DFT results

[r²SCAN] ScGa2 in P6/mmm: volume of the unit cell (3 atoms) = 52.47 Å³
[WC] β-cesium chloride: volume of the unit cell (Z = 4) = 316.0 Å³, volume per atom = 39.50 Å³
[PET-OMat-S (machine-learned potential)] La3Cu in Imm2: volume of the unit cell (Z = 2) = 244.7 Å³, volume per atom = 30.58 Å³
[GGA-PBEsol] HfNbSi4 (hafnium niobium silicide) in No. 38: volume of the unit cell = 184.8 Å³, number of formula units Z = 2, volume per atom = 15.40 Å³
[GGA-PBEsol] LuSi2NbO8 in No. 119: volume of the unit cell = 260.2 Å³, number of atoms in the cell = 24, volume per atom = 10.84 Å³
[r²SCAN] Ta4Au4C3 (tantalum gold carbide) in No. 166: volume of the unit cell (hexagonal axes, Z = 3) = 473.6 Å³
[r2SCAN+SOC] VWMoRu in F-43m: volume of the unit cell (16 atoms) = 233.4 Å³
[SOGGA] CaSn2Sb (calcium tin antimonide) in No. 123: volume of the unit cell (4 atoms) = 103.0 Å³
[PBE+U] CuAlTe2 (copper aluminum ditelluride) in No. 166: volume of the unit cell (hexagonal axes) = 351.1 Å³, number of formula units Z = 3, volume per atom = 29.26 Å³
[HSE] Cu2ZnGeSe2S2 in No. 5: volume of the unit cell = 326.9 Å³, number of formula units Z = 2
[MACE-MPA-0+D3(BJ) (machine-learned potential)] perovskite YGaO3 in Pnma: volume of the unit cell = 223.4 Å³, number of atoms in the cell = 20
[vdW-DF-cx] powellite (calcium molybdate): volume of the unit cell = 308.2 Å³, number of atoms in the cell = 24, volume per atom = 12.84 Å³
[r2SCAN+rVV10] RuTcBr6 (ruthenium technetium bromide) in No. 162: volume of the unit cell (8 atoms) = 217.8 Å³, volume per atom = 27.23 Å³
[r²SCAN] Na2Mg2Al(PO4)3 in No. 45: volume of the unit cell (160 atoms) = 1581 Å³, volume per atom = 9.880 Å³
[GGA-PBE] Na6AuAgO4 (sodium gold silver oxide) in No. 65: volume of the unit cell = 893.5 Å³, number of formula units Z = 4
[r²SCAN] zinc-blende gallium antimonide in No. 216: volume of the unit cell (8 atoms) = 231.1 Å³
[r²SCAN] Cu2GeTe2Se in Imm2: volume of the unit cell (Z = 2) = 300.4 Å³
[r²SCAN] NaLi2LaAs2 (sodium lithium lanthanum arsenide) in No. 164: volume of the unit cell = 123.6 Å³, number of atoms in the cell = 6
[r2SCAN+rVV10] Mn2Pb3Se2Te3 in No. 160 (remark: not the ground state): volume of the unit cell (hexagonal axes) = 843.3 Å³, number of atoms in the cell = 30
[HSE] theta-alumina: volume of the unit cell = 187.0 Å³, number of atoms in the cell = 20
[r²SCAN] Sr-In compound Sr3In11 in No. 71: volume of the unit cell = 796.6 Å³, number of formula units Z = 2, volume per atom = 28.45 Å³
[PBE+D3(BJ)] tetradymite-type Sb2SeTe2: volume of the unit cell (hexagonal axes) = 444.8 Å³, number of formula units Z = 3
[HISS] Si (silicon) in No. 206: volume of the unit cell = 288.9 Å³, number of atoms in the cell = 16, volume per atom = 18.06 Å³
[GGA-PBEsol] SrRu2TiO6 (strontium ruthenium titanium oxide) in No. 123 (remark: doubtful): volume of the unit cell = 113.5 Å³, number of atoms in the cell = 10